Calculated properties

* Y₄ZrAs₅ (space group I4/m, No. 87): DFT (r2SCAN) shear modulus G 62.0 GPa, Young's modulus E 151 GPa, negative ratio of transverse to axial strain 0.22, crystal density 5.78 g cm⁻³, bulk modulus B 90.1 GPa, AU 0.55